Computed values

BaCdPo2 [Pnma, no. 62], (2 1 1) surface by r2SCAN+rVV10 -> surface ionisation energy 4.7 eV
La6CuW2O13Cl5 [P-1, no. 2], (1 0 0) surface by r2SCAN+rVV10 -> surface ionisation energy 5.3 eV
strontium manganese molybdenum oxide Sr2MnMoO6 [P2_1/c, no. 14], (0 1 0) surface, top layer O, then O, from the bulk band edges by hybrid DFT (HSE06) -> surface ionisation energy 5.7 eV
calcium ferrite-type strontium scandate, (1 0 1) surface, top layer half a plane of O, then Sc, from the bulk band edges by DFT (r2SCAN) -> surface ionisation energy 6.2 eV
Ba2RuO2Se2 [C2/m, no. 12], (1 1 1) surface, top layer O, then Se, from the bulk band edges by hybrid DFT (HSE06) -> surface ionisation energy 4.6 eV
NASICON-type silver titanium phosphate, (11-20) surface, top layer 4 O, then P and 2 P, from the bulk band edges by DFT (r2SCAN) -> surface ionisation energy 8.9 eV
barium cobalt sulfide BaCoS2 [P-1, no. 2], (0 0 1) surface, top layer BaCoS2, then BaCoS2, pattern: 2 of 2 that end so, from the bulk band edges by DFT (r2SCAN) -> surface ionisation energy 4.1 eV
zinc hafnium nitride ZnHfN2 [P3m1, no. 156], (11-20) surface, 9.7 Å film by DFT (r2SCAN) -> surface ionisation energy 4.5 eV
Na3TaNb2O6 [P-6m2], (0001) surface by DFT (r2SCAN) -> surface ionisation energy 2.5 eV
C8H11NO7 [P-1, no. 2], (0 1 -1) surface, top layer H, then O, half a plane of H, half a plane of H, H, NHO, H2O and H3O, from the bulk band edges by hybrid DFT (HSE06) -> surface ionisation energy 5.3 eV
Sr2Mn(PO4)(P2O7) [P2_1/c, no. 14], (0 1 0) surface, top layer Sr (out of SrMnPO3), then O, O (out of PO3), O, PO2 (out of PO3), MnPO (out of SrMnPO) and 2 O, from the bulk band edges by r2SCAN+U -> surface ionisation energy 6.5 eV
rubidium copper oxide RbCu3O2 [P-3m1, no. 164], (0001) surface by DFT (r2SCAN) -> surface ionisation energy 2.2 eV
gadolinium tungsten oxide Gd2WO6 [P2_12_12_1, no. 19], (1 2 0) surface, top layer half a plane of O, then half a plane of O and O, from the bulk band edges by DFT (r2SCAN) -> surface ionisation energy 7.0 eV
ScGa(BO3)2 [R-3], (01-12) surface, ending in BO over 2 O, from the bulk band edges by DFT (r2SCAN) -> surface ionisation energy 8.5 eV
Ag2In2TeS3 [C2, no. 5], (0 0 1) surface, top layer S, then In, from the bulk band edges by r2SCAN+rVV10 -> surface ionisation energy 6.0 eV
Pb2MgTeO6 [Fm-3m], (111) surface, ending in half a plane of Mg over PbO3, from the bulk band edges by DFT (r2SCAN) -> surface ionisation energy 5.5 eV
calcium aluminum arsenide Ca3Al2As4 [C2/c, no. 15], (1 0 -1) surface by r2SCAN+rVV10 -> surface ionisation energy 4.3 eV
silver copper gallium oxide AgCuGa2O4 [P-6m2, no. 187], (10-11) surface, top layer half a plane of Ga, then O, from the bulk band edges by hybrid DFT (HSE06) -> surface ionisation energy 4.8 eV
thallium scandium tungsten oxide TlScW2O8 [P2/c, no. 13], (1 0 0) surface by DFT (r2SCAN) -> surface ionisation energy 6.3 eV
potassium silver chloride K4AgCl5 [I4, no. 79], (1 0 0) surface, 14.3 Å film by hybrid DFT (HSE06) -> surface ionisation energy 6.2 eV
CdIn4As4Se [Pmn2_1, no. 31], (0 1 0) surface by DFT (r2SCAN) -> surface ionisation energy 5.1 eV
CsPO2S [P-1, no. 2], (0 0 1) surface, top layer S, then Cs, from the bulk band edges by r2SCAN+rVV10 -> surface ionisation energy 5.8 eV
KTlZnSiTe4 [I222, no. 23], (1 1 0) surface by DFT (r2SCAN) -> surface ionisation energy 4.0 eV
OsSbSe [P21/c], (010) surface by r2SCAN+rVV10 -> surface ionisation energy 5.0 eV